{"compound": "ClInPb₂Se₂", "space_group": "P3m1", "method": "r2SCAN with spin-orbit coupling", "share of the conduction edge's spins on one axis in r2SCAN [%]": 50, "spin splitting at the conduction edge in r2SCAN [meV]": 184, "share of the valence edge's spins on one axis in r2SCAN [%]": 50, "spin splitting at the valence edge in r2SCAN [meV]": 70, "Rashba coefficient of the conduction edge in r2SCAN [eV Å]": 2.70}